Computed values

Formula & Symmetry & Case & Method & Remark & Highest zone-center phonon [cm-1] \\
\hline
BiAsSe & C2/m & at 0.5 GPa & rVV10 & without LO-TO splitting & 203 \\
HfNi6Sn & P-6m2 & - & MACE-MPA-0 (machine-learned potential) & without LO-TO splitting & 234 \\
ordered In₀.₂₅Ga₀.₇₅As₀.₅Sb₀.₅ & #160 & (112̄0)-plane biaxial strain: +3% & PET-OMat-S (machine-learned potential) & without LO-TO splitting & 225 \\
Ag3Al5 & P4/mmm & - & DFT (PBEsol) & without LO-TO splitting & 318 \\
Bi2S2BrI & Pmm2 & - & MACE-MPA-0+D3(BJ) (machine-learned potential) & doubtful: it relaxed to a cell whose proportions differ from the given one's by over 8%; without LO-TO splitting & 222 \\
ordered Cs₁.₅KLi₀.₅Sb & #166 & - & r2SCAN+D4 & without LO-TO splitting & 461 \\
intermetallic Hf₂TiMnAl₃ & #183 & +2% strain applied along the [112̄0] axis & DFT (PBEsol) & without LO-TO splitting & 489 \\
Ir₂CaSiGe & #107 & (100)-plane biaxial strain: +2% & DFT (PBEsol) & without LO-TO splitting & 389 \\